First-principles data

1. TaTiMn in #74: vdW-DF3-opt1 conventional cell volume (12 atoms) 174.9 Å³
2. AgZn3GaSe5 in #1: DFT (r2SCAN) volume of the unit cell (Z = 2) 471.8 Å³
3. BaSr2ZnSi2O8 in #164: PBEsol+U unit cell volume 179.1 Å³, number of atoms in the cell 14, volume per atom 12.79 Å³
4. HfSi4C5 in P3m1: DFT (PBEsol) volume of the conventional unit cell 113.5 Å³, number of formula units Z 1, volume per atom 11.35 Å³
5. PdFe in #166: SevenNet-l3i5 (machine-learned potential) (remark: not the ground state) cell volume (hexagonal axes, 12 atoms) 164.1 Å³
6. Zn2Ge2Bi3As in #5: hybrid DFT (HSE06) unit cell volume 467.7 Å³, number of formula units Z 2
7. CaAuCl3 in #10: PBE0 cell volume (5 atoms) 156.4 Å³, volume per atom 31.29 Å³
8. chalcopyrite ZnSnP2 in I-42d: DFT (PBEsol) volume of the conventional unit cell 356.5 Å³, number of atoms in the cell 16
9. YAl2InN4 in #10: DFT (r2SCAN) unit cell volume (Z = 1) 87.17 Å³
10. Ag2ZnPbTe4 in #121: hybrid DFT (HSE06) unit-cell volume 530.6 Å³, number of atoms in the cell 16, volume per atom 33.16 Å³
11. bismuth niobate in #88: DFT (r2SCAN) unit cell volume (Z = 4) 321.6 Å³
12. WRe in #11: DFT (r2SCAN) unit cell volume 306.8 Å³, number of atoms in the cell 20, volume per atom 15.34 Å³